* Na3LiNp2Te6 [C2/m, No. 12], 237Np Mössbauer effect: r²SCAN+rVV10 isomer shift against NpAl2 (Np) 7 mm/s